According to r2SCAN, Sr7H12At2 [No. 174] has a shortest Sr–H distance of 2.40 Å and a shortest H–At distance of 3.38 Å.
At the r2SCAN+U level, Co6OF11 [Amm2] shows a shortest Co–O distance of 1.75 Å and a shortest Co–F distance of 1.99 Å.
According to r2SCAN, Ta2Ni9Ag [P4/mmm] has a shortest Ta–Ni distance of 2.49 Å, a shortest Ni–Ni distance of 2.54 Å and a shortest Ni–Ag distance of 2.57 Å.
At the r2SCAN level, Pd2NiGa [Fm-3m] shows a shortest Pd–Ga distance of 2.60 Å and a shortest Pd–Ni distance of 2.60 Å.
At the r2SCAN+rVV10 level, lucabindiite (KAs4O6Cl) shows a shortest As–O distance of 1.80 Å, a shortest K–O distance of 3.06 Å and a shortest As–Cl distance of 3.52 Å.
According to r2SCAN+rVV10, LiSrPuSe3 [P21/m] has a shortest Li–Se distance of 2.50 Å, a shortest Pu–Se distance of 2.89 Å and a shortest Sr–Se distance of 3.17 Å.
According to r2SCAN, Pt7ScLa2P3 [No. 119] has a shortest Pt–P distance of 2.36 Å, a shortest Pt–Pt distance of 2.84 Å, a shortest Sc–Pt distance of 2.84 Å and a shortest La–P distance of 3.09 Å.
According to r2SCAN, InAgY2 [No. 123] has a shortest Y–Ag distance of 3.21 Å and a shortest Y–In distance of 3.21 Å.
According to r2SCAN+rVV10, ZrCu2AgCl8 [No. 2] has a shortest Cu–Cl distance of 2.23 Å, a shortest Zr–Cl distance of 2.45 Å and a shortest Ag–Cl distance of 2.64 Å.
According to r2SCAN+rVV10, LaRaBr5 [No. 15] has a shortest La–Br distance of 3.00 Å and a shortest Ra–Br distance of 3.41 Å.
At the r2SCAN level, In5NiLa3 [No. 189] shows a shortest Ni–In distance of 2.94 Å, a shortest La–Ni distance of 2.97 Å and a shortest In–In distance of 3.03 Å.
According to r2SCAN, Rh5Ca2SiB2 [No. 127] has a shortest Rh–B distance of 2.21 Å, a shortest Rh–Si distance of 2.60 Å and a shortest Ca–B distance of 2.70 Å.
According to r2SCAN+rVV10, N2H3I3 [No. 11] has a shortest N–H distance of 1.02 Å and a shortest N–I distance of 2.14 Å.
At the r2SCAN level, Al8Cu4Dy [No. 139] shows a shortest Cu–Al distance of 2.54 Å, a shortest Al–Al distance of 2.65 Å and a shortest Dy–Al distance of 3.04 Å.
At the r2SCAN+rVV10 level, NbCu2Se4 [No. 111] shows a shortest Cu–Se distance of 2.41 Å and a shortest Nb–Se distance of 2.43 Å.
At the r2SCAN level, Mn2La2C3 [No. 12] shows a shortest Mn–C distance of 1.88 Å and a shortest La–C distance of 2.59 Å.
At the r2SCAN level, FeScP [No. 62] shows a shortest Fe–P distance of 2.41 Å and a shortest Sc–P distance of 2.65 Å.
According to r2SCAN, GaPt5Sc2 [No. 55] has a shortest Pt–Ga distance of 2.63 Å and a shortest Sc–Pt distance of 2.74 Å.
According to r2SCAN, Th3NH5 [No. 15] has a shortest N–Th distance of 2.29 Å and a shortest H–Th distance of 2.38 Å.
According to r2SCAN, Y4NiIr3 [Pmmm] has a shortest Y–Ir distance of 2.93 Å and a shortest Y–Ni distance of 2.94 Å.
According to r2SCAN+rVV10, GaRbGeS4 [No. 4] has a shortest Ge–S distance of 2.20 Å, a shortest Ga–S distance of 2.22 Å and a shortest Rb–S distance of 3.35 Å.
According to r2SCAN, PdInTe [F-43m] has a shortest Pd–In distance of 2.86 Å and a shortest Pd–Te distance of 2.86 Å.
According to r2SCAN, KBaAu3H6 [R3] has a shortest Au–H distance of 1.64 Å, a shortest Ba–H distance of 2.74 Å and a shortest K–H distance of 2.82 Å.
At the r2SCAN level, BaAuO2 [C2/m] shows a shortest Au–O distance of 2.02 Å and a shortest Ba–O distance of 2.71 Å.
According to r2SCAN+U+rVV10, PbMnCl6 [R-3m] has a shortest Mn–Cl distance of 2.28 Å and a shortest Pb–Cl distance of 2.99 Å.
According to r2SCAN, Ni7ZnAs2 [I4/mmm] has a shortest Ni–As distance of 2.31 Å, a shortest Ni–Ni distance of 2.50 Å and a shortest Ni–Zn distance of 2.50 Å.
At the r2SCAN level, MgScZr2N4 [Imma] shows a shortest Zr–N distance of 2.24 Å, a shortest Sc–N distance of 2.27 Å and a shortest Mg–N distance of 2.28 Å.
According to r2SCAN+rVV10, C12H9F3N2Si [P-1] has a shortest H–C distance of 1.08 Å, a shortest N–N distance of 1.26 Å, a shortest C–C distance of 1.38 Å and a shortest Si–F distance of 1.60 Å.
According to r2SCAN, FeMn2B2 [No. 65] has a shortest B–B distance of 1.77 Å, a shortest Fe–B distance of 2.17 Å and a shortest Mn–B distance of 2.17 Å.
At the r2SCAN+rVV10 level, Ca2SnI6 [P-31m] shows a shortest Ca–I distance of 3.13 Å and a shortest Sn–I distance of 3.18 Å.
According to r2SCAN, Ti3Hf2N4 [No. 164] has a shortest Ti–N distance of 2.14 Å and a shortest Hf–N distance of 2.22 Å.
At the r2SCAN level, AlCuCoV [No. 216] shows a shortest Co–Al distance of 2.51 Å, a shortest V–Co distance of 2.51 Å and a shortest V–Cu distance of 2.51 Å.